[DFT (r2SCAN)] PaNp₂S₆ (protactinium neptunium sulfide) [No. 71]: number of electrons in occupied 3p states per S atom = 4.4, normalized first moment of the occupied S 3p projected density of states about EF = -3.13 eV
[r2SCAN shifted to the HSE06 gap] Ba₃ZnGe₂O₈ [No. 164]: static refractive index n(0) = 1.86, optical dielectric constant = 3.47, real part of the complex refractive index at 589 nm = 1.89, long-wavelength birefringence = 0.053, optical birefringence at 589 nm = 0.056, Vd = 45
[DFT (r2SCAN)] TiRuAl5 [P4/mmm], -3% biaxial strain in the (001) plane, other dimensions held: N(E) within ~0.2 eV of EF = 0.341 states/eV per atom, E(ε) − E(0) = 27.26 meV atom⁻¹, half-trace of the in-plane stress tensor (compression negative) = -9.549 GPa
[DFT (r2SCAN)] Tl₆TeO₁₂ [No. 148] (remark: may be too low, without LO-TO splitting): frequency of the highest phonon mode = 695 cm-1
[PET-OMat-S (machine-learned potential)] MnIn [P6/mmm]: average volume per atom = 20.4 Å^3/atom
[DFT (r2SCAN)] A15 V₃Pt [No. 223]: rate of change of the top mode's frequency with pressure = 1.2 cm-1/GPa, Gruneisen parameter of the highest phonon mode = 0.90, K = 214 GPa
[DFT (r2SCAN)] BaIn₂RuO₆ (barium indium ruthenium oxide) [No. 62]: density ρ = 6.84 g/cm³, energy relative to competing phases = 115 meV atom⁻¹, cohesive energy of the solid = 4.85 eV atom⁻¹
[DFT (r2SCAN)] Sc6Mg3O [R-3m], (0001) surface, ending in 3 Sc over Sc3Mg3: vacuum work function = 3.69 eV